First-principles data

formula & symmetry & method & nearest-neighbour C–Cl distance [angstrom] \\
\hline
C14H11ClN2O4S & P21 & r2SCAN+rVV10 & 1.73 \\